orthorhombic BaMgS₂ [Cmcm, no. 63] was studied in GGA-PBEsol, where its unit cell volume (16 atoms) equals 408.2 Å³.
Ta2N3F [C2/m] was studied in r²SCAN, where its unit-cell volume equals 331.9 Å³ and its number of atoms in the cell equals 24.